{"formula": "orthorhombic Cu3Ge(100) on top of 4H SiC(10-10)", "xc": "r²SCAN+rVV10", "minimum atom–atom distance between film and substrate [Å]": 1.98, "interfacial dipole [eV]": -0.15}
{"formula": "BaCuZnF7", "sg": "P21/m", "xc": "DFT-r2SCAN", "magnetization M [μ_B/atom]": 0.00}